First-principles data

DFT (r2SCAN) gives hexagonal CdLaPd [P-62m] a mean Bader charge (La) of 1.43 e, a mean Bader charge (Pd) of -1.19 e and a mean Bader charge (Cd) of -0.25 e.